DFT results

HSE gives a defect pair of gallium at the zirconium position and hafnium at the zirconium position in monoclinic ZrO₂ (remark: the host may rearrange around Ga_Zr–Hf_Zr(+1); the host may rearrange around Ga_Zr(+1)) a binding energy (positive if they attract) (Ga_Zr(+1) + Hf_Zr(0) → Ga_Zr–Hf_Zr(+1)) of -0.01 eV.